Calculated properties

| crystal | space group | functional | unit cell volume (20 atoms) [Å³] |
|---|---|---|---|
| Ag15Al4Sn | P4/mmm | r²SCAN | 342.2 |